Compound & Symmetry & Case & Theory & Remark & Result \\
\hline
BaSe2 & C2/c & electrons & r2SCAN + SOC & The undoped crystal's own electrons and holes change the coefficient by 10 μV/K or more up to 10¹⁸ per cm³ at 900 K, and the second set's often at heavier doping and lower temperature too. Those values hang on the gap, and on giving electrons and holes the same relaxation time. r2SCAN usually makes a gap too narrow. HSE06 gives these bands a gap of 1.58 eV & Seebeck coefficient at 600 K and a carrier concentration of 1e+18 cm⁻³ -710 uV/K; Seebeck coefficient at 600 K and a carrier concentration of 1e+19 cm⁻³ -512 uV/K; Seebeck coefficient at 600 K and a carrier concentration of 1e+20 cm⁻³ -315 uV/K; Seebeck coefficient at 600 K and a carrier concentration of 1e+21 cm⁻³ -115 uV/K \\
grumiplucite (Bi2HgS4) & C2/m & electrons & HSE06 + SOC & - & Seebeck coefficient at 600 K and a carrier concentration of 1e+18 cm⁻³ -476 uV/K; Seebeck coefficient at 600 K and a carrier concentration of 1e+19 cm⁻³ -284 uV/K; Seebeck coefficient at 600 K and a carrier concentration of 1e+20 cm⁻³ -132 uV/K; Seebeck coefficient at 600 K and a carrier concentration of 1e+21 cm⁻³ -19 uV/K \\
Sn$_{2}$Ba$_{3}$ & P4$_{3}$2$_{1}$2, #96 & electron carriers & HSE06 + SOC & - & Seebeck coefficient at 600 K and a carrier concentration of 1e+18 cm⁻³ -555 uV/K; Seebeck coefficient at 600 K and a carrier concentration of 1e+19 cm⁻³ -458 uV/K; Seebeck coefficient at 600 K and a carrier concentration of 1e+20 cm⁻³ -264 uV/K; Seebeck coefficient at 600 K and a carrier concentration of 1e+21 cm⁻³ -89 uV/K \\
SnCa$_{3}$Te$_{4}$ & P4/mmm, #123 & electron carriers & HSE06 + SOC & - & Seebeck coefficient at 600 K and a carrier concentration of 1e+18 cm⁻³ -486 uV/K; Seebeck coefficient at 600 K and a carrier concentration of 1e+19 cm⁻³ -292 uV/K; Seebeck coefficient at 600 K and a carrier concentration of 1e+20 cm⁻³ -138 uV/K \\
KSb$_{4}$F$_{13}$ & I4/m, #87 & electron carriers & HSE06 + SOC & - & Seebeck coefficient at 600 K and a carrier concentration of 1e+18 cm⁻³ -701 uV/K; Seebeck coefficient at 600 K and a carrier concentration of 1e+19 cm⁻³ -502 uV/K; Seebeck coefficient at 600 K and a carrier concentration of 1e+20 cm⁻³ -306 uV/K; Seebeck coefficient at 600 K and a carrier concentration of 1e+21 cm⁻³ -118 uV/K \\
TlHf$_{2}$C MAX phase & - & electron carriers & r2SCAN + SOC & The undoped crystal's own electrons and holes change the coefficient by 10 μV/K or more up to 10²¹ per cm³ at 300 K, up to 10²¹ at 600 K and up to 10²¹ at 900 K, and the second set's often at heavier doping and lower temperature too. Those values, of which some even have their sign reversed, hang on the overlap, and on giving electrons and holes the same relaxation time. r2SCAN can close a real gap. HSE06 gives these bands no gap & Seebeck coefficient at 600 K and a carrier concentration of 1e+18 cm⁻³ 12 uV/K; Seebeck coefficient at 600 K and a carrier concentration of 1e+19 cm⁻³ 12 uV/K; Seebeck coefficient at 600 K and a carrier concentration of 1e+20 cm⁻³ 12 uV/K; Seebeck coefficient at 600 K and a carrier concentration of 1e+21 cm⁻³ 9 uV/K \\
GeOF$_{2}$ & Pnna, #52 & electron carriers & HSE06 + SOC & - & Seebeck coefficient at 600 K and a carrier concentration of 1e+18 cm⁻³ -521 uV/K; Seebeck coefficient at 600 K and a carrier concentration of 1e+19 cm⁻³ -324 uV/K; Seebeck coefficient at 600 K and a carrier concentration of 1e+20 cm⁻³ -146 uV/K \\
AgCuS (silver copper sulfide) & Cmcm, #63 & holes in the valence band & r2SCAN + SOC & The undoped crystal's own electrons and holes change the coefficient by 10 μV/K or more up to 10¹⁹ per cm³ at 600 K and up to 10²⁰ at 900 K, and the second set's often at heavier doping and lower temperature too. Those values, of which some even have their sign reversed, hang on the gap, and on giving electrons and holes the same relaxation time. r2SCAN usually makes a gap too narrow. HSE06 gives these bands a gap of 1.04 eV & Seebeck coefficient at 600 K and a carrier concentration of 1e+19 cm⁻³ 337 uV/K; Seebeck coefficient at 600 K and a carrier concentration of 1e+20 cm⁻³ 183 uV/K; Seebeck coefficient at 600 K and a carrier concentration of 1e+21 cm⁻³ 88 uV/K \\
UCd$_{2}$O$_{5}$ & C2/c, #15 & electron carriers & HSE06 + SOC & The electrons are so heavy that they may hop rather than move in bands, which the calculation assumes & Seebeck coefficient at 600 K and a carrier concentration of 1e+18 cm⁻³ -813 uV/K; Seebeck coefficient at 600 K and a carrier concentration of 1e+19 cm⁻³ -614 uV/K; Seebeck coefficient at 600 K and a carrier concentration of 1e+20 cm⁻³ -415 uV/K; Seebeck coefficient at 600 K and a carrier concentration of 1e+21 cm⁻³ -212 uV/K \\
monoclinic aluminium niobate & - & electron carriers & HSE06 + SOC & - & Seebeck coefficient at 600 K and a carrier concentration of 1e+18 cm⁻³ -699 uV/K; Seebeck coefficient at 600 K and a carrier concentration of 1e+19 cm⁻³ -501 uV/K; Seebeck coefficient at 600 K and a carrier concentration of 1e+20 cm⁻³ -305 uV/K; Seebeck coefficient at 600 K and a carrier concentration of 1e+21 cm⁻³ -127 uV/K \\
strontianite (strontium carbonate) & - & holes in the valence band & HSE06 + SOC & - & Seebeck coefficient at 600 K and a carrier concentration of 1e+18 cm⁻³ 771 uV/K; Seebeck coefficient at 600 K and a carrier concentration of 1e+19 cm⁻³ 573 uV/K; Seebeck coefficient at 600 K and a carrier concentration of 1e+20 cm⁻³ 375 uV/K; Seebeck coefficient at 600 K and a carrier concentration of 1e+21 cm⁻³ 179 uV/K \\
BaY$_{2}$O$_{4}$ (barium yttrium oxide) & Pnma, #62 & electron carriers & HSE06 + SOC & - & Seebeck coefficient at 600 K and a carrier concentration of 1e+18 cm⁻³ -541 uV/K; Seebeck coefficient at 600 K and a carrier concentration of 1e+19 cm⁻³ -345 uV/K; Seebeck coefficient at 600 K and a carrier concentration of 1e+20 cm⁻³ -162 uV/K; Seebeck coefficient at 600 K and a carrier concentration of 1e+21 cm⁻³ -37 uV/K \\
HfYSbO$_{6}$ & P$\bar{3}$1c, #163 & electron carriers & HSE06 + SOC & - & Seebeck coefficient at 600 K and a carrier concentration of 1e+18 cm⁻³ -537 uV/K; Seebeck coefficient at 600 K and a carrier concentration of 1e+19 cm⁻³ -342 uV/K; Seebeck coefficient at 600 K and a carrier concentration of 1e+20 cm⁻³ -177 uV/K; Seebeck coefficient at 600 K and a carrier concentration of 1e+21 cm⁻³ -115 uV/K \\
ZrGeTe & P4/nmm, #129 & electron carriers & r2SCAN + SOC & The undoped crystal's own electrons and holes change the coefficient by 10 μV/K or more up to 10²¹ per cm³ at 300 K, up to 10²¹ at 600 K and up to 10²¹ at 900 K, and the second set's often at heavier doping and lower temperature too. Those values, of which some even have their sign reversed, hang on the overlap, and on giving electrons and holes the same relaxation time. r2SCAN can close a real gap. HSE06 gives these bands no gap & Seebeck coefficient at 600 K and a carrier concentration of 1e+21 cm⁻³ 2 uV/K \\
GaSiS$_{3}$ & P$\bar{3}$1m, #162 & electron carriers & HSE06 + SOC & - & Seebeck coefficient at 600 K and a carrier concentration of 1e+18 cm⁻³ -633 uV/K; Seebeck coefficient at 600 K and a carrier concentration of 1e+19 cm⁻³ -435 uV/K; Seebeck coefficient at 600 K and a carrier concentration of 1e+20 cm⁻³ -242 uV/K; Seebeck coefficient at 600 K and a carrier concentration of 1e+21 cm⁻³ -86 uV/K \\
PtSr$_{2}$O$_{3}$ & Immm, #71 & holes in the valence band & r2SCAN + SOC & The undoped crystal's own electrons and holes change the coefficient by 10 μV/K or more up to 10¹⁹ per cm³ at 600 K and up to 10²⁰ at 900 K, and the second set's often at heavier doping and lower temperature too. Those values, of which some even have their sign reversed, hang on the gap, and on giving electrons and holes the same relaxation time. r2SCAN usually makes a gap too narrow. HSE06 gives these bands a gap of 1.98 eV & Seebeck coefficient at 600 K and a carrier concentration of 1e+18 cm⁻³ -132 uV/K; Seebeck coefficient at 600 K and a carrier concentration of 1e+19 cm⁻³ 512 uV/K; Seebeck coefficient at 600 K and a carrier concentration of 1e+20 cm⁻³ 377 uV/K; Seebeck coefficient at 600 K and a carrier concentration of 1e+21 cm⁻³ 175 uV/K \\
LiLaP$_{4}$O$_{12}$ (lithium lanthanum tetraphosphate) & C2/c, #15 & holes in the valence band & HSE06 + SOC & The holes are so heavy that they may hop rather than move in bands, which the calculation assumes & Seebeck coefficient at 600 K and a carrier concentration of 1e+18 cm⁻³ 871 uV/K; Seebeck coefficient at 600 K and a carrier concentration of 1e+19 cm⁻³ 672 uV/K; Seebeck coefficient at 600 K and a carrier concentration of 1e+20 cm⁻³ 474 uV/K; Seebeck coefficient at 600 K and a carrier concentration of 1e+21 cm⁻³ 275 uV/K \\
Bi4GeS7 & Cm & electrons & r2SCAN + SOC & The undoped crystal's own electrons and holes change the coefficient by 10 μV/K or more up to 10¹⁹ per cm³ at 600 K and up to 10¹⁹ at 900 K, and the second set's often at heavier doping and lower temperature too. Those values hang on the gap, and on giving electrons and holes the same relaxation time. r2SCAN usually makes a gap too narrow. HSE06 gives these bands a gap of 0.56 eV & Seebeck coefficient at 600 K and a carrier concentration of 1e+18 cm⁻³ -204 uV/K; Seebeck coefficient at 600 K and a carrier concentration of 1e+19 cm⁻³ -228 uV/K; Seebeck coefficient at 600 K and a carrier concentration of 1e+20 cm⁻³ -90 uV/K \\
NiAs-type magnesium selenide & - & electron carriers & r2SCAN + SOC & - & Seebeck coefficient at 600 K and a carrier concentration of 1e+18 cm⁻³ -536 uV/K; Seebeck coefficient at 600 K and a carrier concentration of 1e+19 cm⁻³ -341 uV/K; Seebeck coefficient at 600 K and a carrier concentration of 1e+20 cm⁻³ -172 uV/K; Seebeck coefficient at 600 K and a carrier concentration of 1e+21 cm⁻³ -85 uV/K \\
ReTeS & F-43m & holes & HSE06 + SOC & - & Seebeck coefficient at 600 K and a carrier concentration of 1e+18 cm⁻³ 326 uV/K; Seebeck coefficient at 600 K and a carrier concentration of 1e+19 cm⁻³ 309 uV/K; Seebeck coefficient at 600 K and a carrier concentration of 1e+20 cm⁻³ 136 uV/K \\
GaInZnSe$_{4}$ & I$\bar{4}$, #82 & electron carriers & HSE06 + SOC & - & Seebeck coefficient at 600 K and a carrier concentration of 1e+18 cm⁻³ -349 uV/K; Seebeck coefficient at 600 K and a carrier concentration of 1e+19 cm⁻³ -167 uV/K; Seebeck coefficient at 600 K and a carrier concentration of 1e+20 cm⁻³ -52 uV/K \\
Tl$_{2}$SnCl$_{6}$ (thallium hexachlorostannate) & Fm$\bar{3}$m, #225 & holes in the valence band & r2SCAN + SOC & - & Seebeck coefficient at 600 K and a carrier concentration of 1e+18 cm⁻³ 807 uV/K; Seebeck coefficient at 600 K and a carrier concentration of 1e+19 cm⁻³ 609 uV/K; Seebeck coefficient at 600 K and a carrier concentration of 1e+20 cm⁻³ 411 uV/K; Seebeck coefficient at 600 K and a carrier concentration of 1e+21 cm⁻³ 214 uV/K \\
AgOCN (silver isocyanate) & P2$_{1}$/m, #11 & electron carriers & r2SCAN + SOC & - & Seebeck coefficient at 600 K and a carrier concentration of 1e+18 cm⁻³ -688 uV/K; Seebeck coefficient at 600 K and a carrier concentration of 1e+19 cm⁻³ -490 uV/K; Seebeck coefficient at 600 K and a carrier concentration of 1e+20 cm⁻³ -297 uV/K; Seebeck coefficient at 600 K and a carrier concentration of 1e+21 cm⁻³ -131 uV/K \\
ZnMg$_{2}$Se$_{2}$S & Cmc2$_{1}$, #36 & holes in the valence band & r2SCAN + SOC & - & Seebeck coefficient at 600 K and a carrier concentration of 1e+18 cm⁻³ 659 uV/K; Seebeck coefficient at 600 K and a carrier concentration of 1e+19 cm⁻³ 462 uV/K; Seebeck coefficient at 600 K and a carrier concentration of 1e+20 cm⁻³ 271 uV/K; Seebeck coefficient at 600 K and a carrier concentration of 1e+21 cm⁻³ 116 uV/K \\
Ta$_{7}$Cu$_{3}$O$_{19}$ & P6$_{3}$/m, #176 & holes in the valence band & r2SCAN + SOC & The undoped crystal's own electrons and holes change the coefficient by 10 μV/K or more up to 10¹⁸ per cm³ at 900 K, and the second set's often at heavier doping and lower temperature too. Those values hang on the gap, and on giving electrons and holes the same relaxation time. r2SCAN usually makes a gap too narrow. In the DFT code and without spin-orbit coupling, HSE06 gives these bands a gap of 2.45 eV & Seebeck coefficient at 600 K and a carrier concentration of 1e+18 cm⁻³ 771 uV/K; Seebeck coefficient at 600 K and a carrier concentration of 1e+19 cm⁻³ 573 uV/K; Seebeck coefficient at 600 K and a carrier concentration of 1e+20 cm⁻³ 375 uV/K; Seebeck coefficient at 600 K and a carrier concentration of 1e+21 cm⁻³ 183 uV/K \\
Au$_{2}$BaF$_{8}$ & I$\bar{4}$, #82 & electron carriers & r2SCAN + SOC & The electrons are so heavy that they may hop rather than move in bands, which the calculation assumes & Seebeck coefficient at 600 K and a carrier concentration of 1e+18 cm⁻³ -809 uV/K; Seebeck coefficient at 600 K and a carrier concentration of 1e+19 cm⁻³ -610 uV/K; Seebeck coefficient at 600 K and a carrier concentration of 1e+20 cm⁻³ -412 uV/K; Seebeck coefficient at 600 K and a carrier concentration of 1e+21 cm⁻³ -213 uV/K \\
defect chalcopyrite cadmium indium telluride & I$\bar{4}$, #82 & holes in the valence band & HSE06 + SOC & - & Seebeck coefficient at 600 K and a carrier concentration of 1e+18 cm⁻³ 547 uV/K; Seebeck coefficient at 600 K and a carrier concentration of 1e+19 cm⁻³ 355 uV/K; Seebeck coefficient at 600 K and a carrier concentration of 1e+20 cm⁻³ 188 uV/K; Seebeck coefficient at 600 K and a carrier concentration of 1e+21 cm⁻³ 66 uV/K \\
In$_{2}$SiF$_{6}$ & Fmmm, #69 & electron carriers & r2SCAN + SOC & - & Seebeck coefficient at 600 K and a carrier concentration of 1e+18 cm⁻³ -618 uV/K; Seebeck coefficient at 600 K and a carrier concentration of 1e+19 cm⁻³ -420 uV/K; Seebeck coefficient at 600 K and a carrier concentration of 1e+20 cm⁻³ -230 uV/K; Seebeck coefficient at 600 K and a carrier concentration of 1e+21 cm⁻³ -81 uV/K \\
In(NH3)(NH2)F2 & P21/c & electrons & r2SCAN + SOC & - & Seebeck coefficient at 600 K and a carrier concentration of 1e+18 cm⁻³ -480 uV/K; Seebeck coefficient at 600 K and a carrier concentration of 1e+19 cm⁻³ -285 uV/K; Seebeck coefficient at 600 K and a carrier concentration of 1e+20 cm⁻³ -114 uV/K \\
Nb2PdS6 & C2/m & holes & HSE06 + SOC & - & Seebeck coefficient at 600 K and a carrier concentration of 1e+18 cm⁻³ -3 uV/K; Seebeck coefficient at 600 K and a carrier concentration of 1e+19 cm⁻³ 6 uV/K; Seebeck coefficient at 600 K and a carrier concentration of 1e+20 cm⁻³ 71 uV/K; Seebeck coefficient at 600 K and a carrier concentration of 1e+21 cm⁻³ 25 uV/K \\
SnHgS & P2$_{1}$/m, #11 & holes in the valence band & HSE06 + SOC & - & Seebeck coefficient at 600 K and a carrier concentration of 1e+18 cm⁻³ 51 uV/K; Seebeck coefficient at 600 K and a carrier concentration of 1e+19 cm⁻³ 55 uV/K; Seebeck coefficient at 600 K and a carrier concentration of 1e+20 cm⁻³ 74 uV/K; Seebeck coefficient at 600 K and a carrier concentration of 1e+21 cm⁻³ 26 uV/K \\
MgCu2-type Pd$_{2}$Ba & - & electron carriers & r2SCAN + SOC & The undoped crystal's own electrons and holes change the coefficient by 10 μV/K or more up to 10²¹ per cm³ at 300 K, up to 10²¹ at 600 K and up to 10²¹ at 900 K, and the second set's often at heavier doping and lower temperature too. Those values hang on the overlap, and on giving electrons and holes the same relaxation time. HSE06 gives these bands no gap & Seebeck coefficient at 600 K and a carrier concentration of 1e+18 cm⁻³ -43 uV/K; Seebeck coefficient at 600 K and a carrier concentration of 1e+19 cm⁻³ -43 uV/K; Seebeck coefficient at 600 K and a carrier concentration of 1e+20 cm⁻³ -45 uV/K; Seebeck coefficient at 600 K and a carrier concentration of 1e+21 cm⁻³ -55 uV/K \\